InGaSe3 in P3m1; r²SCAN+rVV10; formation enthalpy -0.67 eV per atom
Cl6CsPaTl in P-31c; r²SCAN+rVV10; formation enthalpy -2.08 eV per atom
Ba5Au4 in P21/c; r2SCAN meta-GGA; formation enthalpy -0.71 eV per atom
EuIr2Si2 in I4/mmm; r²SCAN+rVV10; formation enthalpy -1.06 eV per atom
AlCrMoO6 in P4_2nm; r²SCAN+U; formation enthalpy -2.43 eV per atom
CdCu2GeTe4 in Ama2; r2SCAN meta-GGA; formation enthalpy -0.21 eV per atom
Ba3O9Ru2Yb in P6_3/mmc; r2SCAN meta-GGA; formation enthalpy -2.46 eV per atom
As2GaH2InRb2 in P3m1, (1,1) superlattice; DFT-LDA (remark: doubtful: it includes the strain energy of another functional's geometry); formation enthalpy -0.38 eV per atom
AlHf3N in Cmcm; r2SCAN meta-GGA; formation enthalpy -1.05 eV per atom
Cs3RbC4N4 in Fmm2; MACE-MPA-0 (machine-learned potential); formation enthalpy -0.33 eV per atom
Co2GeLa5 in I4/mcm; r2SCAN meta-GGA; formation enthalpy -0.25 eV per atom
Ni8Rh6Zn in P-1; r2SCAN meta-GGA; formation enthalpy -0.03 eV per atom
Ho2ScHfB8 in P6/mmm; DFT (PBEsol); formation enthalpy -0.83 eV per atom
Cl12Cs6W in R-3; r²SCAN+rVV10; formation enthalpy -1.78 eV per atom
F7O5V4 in P1; r²SCAN+U; formation enthalpy -2.77 eV per atom
Li3NiCoMnO6 in C2; vdW-DF3-opt2; formation enthalpy -1.77 eV per atom
BiInMg14 in P-6m2; r2SCAN meta-GGA; formation enthalpy -0.04 eV per atom
chalcopyrite CdSnAs2 in I-42d; DFT (PBE); formation enthalpy -0.14 eV per atom [observed: formation enthalpy -60.7 kJ/mol]
Cr3Cu2HfS8 in Pmna; r2SCAN meta-GGA; formation enthalpy -1.07 eV per atom
Co2GeSi3 in Pn-3m; LAK (remark: doubtful: it includes the strain energy of another functional's geometry); formation enthalpy -0.05 eV per atom
MgCdGe2Bi4 in I-4; DFT-LDA; formation enthalpy 0.13 eV per atom
AlO6VW in Cmmm; r²SCAN+U; formation enthalpy -2.63 eV per atom
Al3AuLa4 in P4/mmm; r2SCAN meta-GGA; formation enthalpy -0.48 eV per atom
Sr3Zn2Bi4 in C2/m; r²SCAN+rVV10; formation enthalpy -0.70 eV per atom
scandium digermanide in I4_1/amd; r2SCAN meta-GGA; formation enthalpy -0.57 eV per atom
CaGe2O9Sn2 in C2; LAK (remark: doubtful: it includes the strain energy of another functional's geometry); formation enthalpy -2.02 eV per atom
La2MnRh2 in Immm; r2SCAN meta-GGA; formation enthalpy -0.61 eV per atom
FeGa10La2 in I4/mmm; r2SCAN meta-GGA; formation enthalpy -0.46 eV per atom
Ca6SeTe5 in C2/m; r²SCAN+rVV10; formation enthalpy -1.98 eV per atom
ReSSe in F-43m; r2SCAN meta-GGA; formation enthalpy -0.58 eV per atom
BaCuSiSr in Amm2; r2SCAN meta-GGA; formation enthalpy -0.27 eV per atom
MnO4Ti in Pmn2_1; r2SCAN meta-GGA; formation enthalpy -2.65 eV per atom